First-principles data

[r2SCAN+U] hausmannite (Mn3O4), at 600 kelvin: frequency below which heat is carried (50%) = 81 cm-1, frequency below which heat is carried (90%) = 302 cm-1